Computed values

compound  space group  theory  remark  net moment per formula unit [μB]
Ba2CrNbSO5  I4mm, no. 107  WC  not the ground state  3.0
LuCu3O6  C2/m, no. 12  r2SCAN+U+rVV10  -  0.00